{"compound": "monoclinic Ba5Bi2O2", "space_group": "C2/m", "method": "HSE06 with spin–orbit coupling", "undoped thermopower at 600 K with ∇T along the direction of best electrical conduction [μV K⁻¹]": -255, "undoped thermopower at 900 K with ∇T along the direction of best electrical conduction [μV K⁻¹]": -241, "undoped Seebeck coefficient along the second-best conducting direction at 600 K [μV K⁻¹]": -380, "undoped Seebeck coefficient along the second-best conducting direction at 900 K [μV K⁻¹]": -339, "S (undoped, third-best conducting axis, 600 K) [μV K⁻¹]": 75, "S (undoped, third-best conducting axis, 900 K) [μV K⁻¹]": -200}
{"compound": "tetragonal CuAl2AsSe2", "space_group": "I-4m2", "method": "r2SCAN with spin–orbit coupling", "remark": "The undoped crystal's own electrons and holes change the coefficient by 10 μV/K or more up to 10¹⁸ per cm³ at 900 K, and the second set's often at heavier doping and lower temperature too. Those values hang on the gap, and on giving electrons and holes the same relaxation time. r2SCAN usually makes a gap too narrow. HSE06 gives these bands a gap of 1.77 eV", "Seebeck coefficient Sa of the undoped material at 600 K [μV K⁻¹]": -612, "Seebeck coefficient Sa of the undoped material at 900 K [μV K⁻¹]": -420, "intrinsic Seebeck coefficient along the c axis at 600 K [μV K⁻¹]": -530, "intrinsic Seebeck coefficient along the c axis at 900 K [μV K⁻¹]": -349}
{"compound": "monoclinic Sn3SeS3", "space_group": "P21/m", "method": "r2SCAN with spin–orbit coupling", "remark": "The undoped crystal's own electrons and holes change the coefficient by 10 μV/K or more up to 10¹⁹ per cm³ at 300 K, up to 10²⁰ at 600 K and up to 10²⁰ at 900 K, and the second set's often at heavier doping and lower temperature too. Those values, of which some even have their sign reversed, hang on the overlap, and on giving electrons and holes the same relaxation time. r2SCAN can close a real gap. HSE06 gives these bands a gap of 0.20 eV", "undoped thermopower at 300 K with ∇T along the direction of best electrical conduction [μV K⁻¹]": 79, "undoped thermopower at 600 K with ∇T along the direction of best electrical conduction [μV K⁻¹]": 94, "undoped thermopower at 900 K with ∇T along the direction of best electrical conduction [μV K⁻¹]": 74, "undoped Seebeck coefficient along the second-best conducting direction at 300 K [μV K⁻¹]": 13, "undoped Seebeck coefficient along the second-best conducting direction at 600 K [μV K⁻¹]": -10, "undoped Seebeck coefficient along the second-best conducting direction at 900 K [μV K⁻¹]": -4}
{"compound": "SnAs4Se7", "space_group": "P-3m1", "method": "r2SCAN with spin–orbit coupling", "remark": "The undoped crystal's own electrons and holes change the coefficient by 10 μV/K or more up to 10¹⁸ per cm³ at 300 K, up to 10¹⁹ at 600 K and up to 10²⁰ at 900 K, and the second set's often at heavier doping and lower temperature too. Those values, of which some even have their sign reversed, hang on the gap, and on giving electrons and holes the same relaxation time. r2SCAN usually makes a gap too narrow. HSE06 gives these bands a gap of 0.42 eV", "Seebeck coefficient Sa of the undoped material at 300 K [μV K⁻¹]": -206, "Seebeck coefficient Sa of the undoped material at 600 K [μV K⁻¹]": -117, "Seebeck coefficient Sa of the undoped material at 900 K [μV K⁻¹]": -91}
{"compound": "monoclinic AlAsS3", "space_group": "C2/m", "method": "r2SCAN with spin–orbit coupling", "remark": "The undoped crystal's own electrons and holes change the coefficient by 10 μV/K or more up to 10¹⁸ per cm³ at 900 K, and the second set's often at heavier doping and lower temperature too. Those values hang on the gap, and on giving electrons and holes the same relaxation time. r2SCAN usually makes a gap too narrow. HSE06 gives these bands a gap of 1.98 eV", "900 K thermoelectric power (TEP) without doping [μV K⁻¹]": -505}
{"compound": "Ru4Al3B2", "space_group": "P4/mmm", "method": "r2SCAN with spin–orbit coupling", "remark": "The undoped crystal's own electrons and holes change the coefficient by 10 μV/K or more up to 10²¹ per cm³ at 300 K, up to 10²¹ at 600 K and up to 10²¹ at 900 K, and the second set's often at heavier doping and lower temperature too. Those values hang on the overlap, and on giving electrons and holes the same relaxation time. r2SCAN can close a real gap. HSE06 gives these bands no gap", "300 K thermoelectric power (TEP) without doping [μV K⁻¹]": 0, "600 K thermoelectric power (TEP) without doping [μV K⁻¹]": 3, "900 K thermoelectric power (TEP) without doping [μV K⁻¹]": 7}
{"compound": "Ti2InC MAX phase", "method": "r2SCAN with spin–orbit coupling", "remark": "The undoped crystal's own electrons and holes change the coefficient by 10 μV/K or more up to 10²¹ per cm³ at 300 K, up to 10²¹ at 600 K and up to 10²¹ at 900 K, and the second set's often at heavier doping and lower temperature too. Those values hang on the overlap, and on giving electrons and holes the same relaxation time. r2SCAN can close a real gap. HSE06 gives these bands no gap", "Seebeck coefficient Sa of the undoped material at 300 K [μV K⁻¹]": 8, "Seebeck coefficient Sa of the undoped material at 600 K [μV K⁻¹]": 16, "Seebeck coefficient Sa of the undoped material at 900 K [μV K⁻¹]": 23, "intrinsic Seebeck coefficient along the c axis at 600 K [μV K⁻¹]": -15, "intrinsic Seebeck coefficient along the c axis at 900 K [μV K⁻¹]": -23}
{"compound": "Pt2SeS", "space_group": "P-4m2", "method": "r2SCAN with spin–orbit coupling", "remark": "The undoped crystal's own electrons and holes change the coefficient by 10 μV/K or more up to 10¹⁹ per cm³ at 600 K and up to 10²⁰ at 900 K, and the second set's often at heavier doping and lower temperature too. Those values hang on the gap, and on giving electrons and holes the same relaxation time. r2SCAN usually makes a gap too narrow. HSE06 gives these bands a gap of 1.38 eV", "Seebeck coefficient Sa of the undoped material at 300 K [μV K⁻¹]": 288, "Seebeck coefficient Sa of the undoped material at 600 K [μV K⁻¹]": 116, "Seebeck coefficient Sa of the undoped material at 900 K [μV K⁻¹]": 58, "intrinsic Seebeck coefficient along the c axis at 300 K [μV K⁻¹]": -582, "intrinsic Seebeck coefficient along the c axis at 600 K [μV K⁻¹]": -183, "intrinsic Seebeck coefficient along the c axis at 900 K [μV K⁻¹]": -129}
{"compound": "trigonal AgVTeO6", "space_group": "P-31c", "method": "HSE06 with spin–orbit coupling", "Seebeck coefficient Sa of the undoped material at 600 K [μV K⁻¹]": -539, "Seebeck coefficient Sa of the undoped material at 900 K [μV K⁻¹]": -424, "intrinsic Seebeck coefficient along the c axis at 600 K [μV K⁻¹]": 941, "intrinsic Seebeck coefficient along the c axis at 900 K [μV K⁻¹]": 730}
{"compound": "cubic Ag4(SO4)Te", "space_group": "P213", "method": "r2SCAN with spin–orbit coupling", "remark": "The undoped crystal's own electrons and holes change the coefficient by 10 μV/K or more up to 10¹⁸ per cm³ at 900 K, and the second set's often at heavier doping and lower temperature too. Those values hang on the gap, and on giving electrons and holes the same relaxation time. r2SCAN usually makes a gap too narrow. HSE06 gives these bands a gap of 1.73 eV; The holes are so heavy that they may hop rather than move in bands, which the calculation assumes", "900 K thermoelectric power (TEP) without doping [μV K⁻¹]": -632}
{"compound": "α-ThSi2-type SrSi2", "method": "HSE06 with spin–orbit coupling", "Seebeck coefficient Sa of the undoped material at 300 K [μV K⁻¹]": -2, "Seebeck coefficient Sa of the undoped material at 600 K [μV K⁻¹]": -4, "Seebeck coefficient Sa of the undoped material at 900 K [μV K⁻¹]": -5, "intrinsic Seebeck coefficient along the c axis at 300 K [μV K⁻¹]": 0, "intrinsic Seebeck coefficient along the c axis at 600 K [μV K⁻¹]": 0, "intrinsic Seebeck coefficient along the c axis at 900 K [μV K⁻¹]": 1}
{"compound": "SrMgSi", "space_group": "Pnma", "method": "HSE06 with spin–orbit coupling", "intrinsic Seebeck coefficient along the c axis at 300 K [μV K⁻¹]": 206, "intrinsic Seebeck coefficient along the c axis at 600 K [μV K⁻¹]": 133, "intrinsic Seebeck coefficient along the c axis at 900 K [μV K⁻¹]": 103}
{"compound": "tetragonal AuCl", "space_group": "I41/amd", "method": "HSE06 with spin–orbit coupling", "900 K thermoelectric power (TEP) without doping [μV K⁻¹]": -609}
{"compound": "orthorhombic Hg2CdS3", "space_group": "Cmc21", "method": "r2SCAN with spin–orbit coupling", "remark": "The undoped crystal's own electrons and holes change the coefficient by 10 μV/K or more up to 10¹⁸ per cm³ at 600 K and up to 10¹⁹ at 900 K, and the second set's often at heavier doping and lower temperature too. Those values, of which some even have their sign reversed, hang on the gap, and on giving electrons and holes the same relaxation time. r2SCAN usually makes a gap too narrow. HSE06 gives these bands a gap of 1.02 eV", "Seebeck coefficient Sa of the undoped material at 300 K [μV K⁻¹]": -605, "Seebeck coefficient Sa of the undoped material at 600 K [μV K⁻¹]": -292, "Seebeck coefficient Sa of the undoped material at 900 K [μV K⁻¹]": -191, "undoped thermopower at 300 K with ∇T along b [μV K⁻¹]": -604, "undoped thermopower at 600 K with ∇T along b [μV K⁻¹]": -291, "undoped thermopower at 900 K with ∇T along b [μV K⁻¹]": -190}
{"compound": "monoclinic In2S5", "space_group": "Cc", "method": "r2SCAN with spin–orbit coupling", "900 K thermoelectric power (TEP) without doping [μV K⁻¹]": -600}
{"compound": "rhombohedral Ca2Pd3O8", "space_group": "R-3m", "method": "r2SCAN with spin–orbit coupling", "remark": "The undoped crystal's own electrons and holes change the coefficient by 10 μV/K or more up to 10¹⁹ per cm³ at 900 K, and the second set's often at heavier doping and lower temperature too. Those values, of which some even have their sign reversed, hang on the gap, and on giving electrons and holes the same relaxation time. r2SCAN usually makes a gap too narrow. HSE06 gives these bands a gap of 2.78 eV; The holes are so heavy that they may hop rather than move in bands, which the calculation assumes", "Seebeck coefficient Sa of the undoped material at 600 K [μV K⁻¹]": -744, "Seebeck coefficient Sa of the undoped material at 900 K [μV K⁻¹]": -493, "intrinsic Seebeck coefficient along the c axis at 600 K [μV K⁻¹]": -653, "intrinsic Seebeck coefficient along the c axis at 900 K [μV K⁻¹]": -501}